Simulation summary

K2Mo6O24SrTh2 (P-1) by r²SCAN -> electron DOS effective mass 8.5 m_0, NC (300 K) 6.2e+20 cm⁻³, spacing of the two lowest CBs 0.00 eV, density-of-states mass md* for holes 11 m_0, hole effective density of states (Nv) at 300 K 9.2e+20 cm⁻³, valence-band separation Ev1 − Ev2 0.08 eV
Cl5NiRb2 (I4mm) by r2SCAN+U+rVV10 -> electron DOS effective mass 3.7 m_0, NC (300 K) 1.8e+20 cm⁻³, spin splitting between the conduction band edges 1.47 eV, effective mass of a hole (m*h) 2.2 m_0, density-of-states mass md* for holes 2.3 m_0, hole effective density of states (Nv) at 300 K 8.5e+19 cm⁻³